Computed values

Ti$_2$Si (space group P4/nmm, #129) / PBEsol / e-ph resistivity at room temperature (I ∥ ab): 37.94 μΩ-cm / ρ$_{ph}$(300 K) along c: 60.67 μΩ-cm / electron-phonon coupling parameter: 0.484 / mean free path of electrons at room temperature: 3.462 nm
PdRh$_3$ (space group P-6m2, #187) / PBEsol / e-ph resistivity at room temperature (I ∥ ab): 14.19 μΩ-cm / ρ$_{ph}$(300 K) along c: 12.46 μΩ-cm / electron-phonon coupling parameter: 0.495 / mean free path of electrons at room temperature: 3.821 nm
tetragonal BaRhNiGa2 (space group I-4m2) / r2SCAN / e-ph resistivity at room temperature (I ∥ ab): 31.41 μΩ-cm / ρ$_{ph}$(300 K) along c: 21.44 μΩ-cm / electron-phonon coupling parameter: 0.345 / mean free path of electrons at room temperature: 7.307 nm
ZrNbSe4 (space group I-4m2), -0.5% uniaxial strain along [001] / PBEsol / e-ph resistivity at room temperature (I ∥ ab): 127.5 μΩ-cm / ρ$_{ph}$(300 K) along c: 221.8 μΩ-cm / electron-phonon coupling parameter: 0.976 / mean free path of electrons at room temperature: 1.901 nm